formula	symmetry	method	result
tetragonal Cu3Ti2	P4/nmm	r2SCAN+D3(BJ)	unit cell volume (10 atoms) 132.3 Å³
trigonal Al2Ga4N5P	P3m1	SevenNet-0 (machine-learned potential)	conventional cell volume 150.9 Å³; number of atoms in the cell 12
tetragonal CdLi2SiTe4	I-42m	r2SCAN	unit cell volume 489.4 Å³; number of formula units Z 2
rhombohedral KLiNaP	R3m	MACE-MPA-0 (machine-learned potential)	volume of the conventional unit cell (hexagonal axes, Z = 3) 319.6 Å³; volume per atom 26.63 Å³